[anisotropic Eliashberg theory in r2SCAN] tetragonal YSi₃ (space group I4/mmm, #139): superconducting transition temperature from anisotropic Eliashberg theory in r2SCAN, including any correction for spin-orbit coupling = 3.7 K